orthorhombic RbTl2NbO4 [No. 44] | a thermal average over PBEsol's bands (fitted to HSE06's, with spin-orbit coupling) | electron conductivity mass m*c from the HSE06 band structure 0.703 m0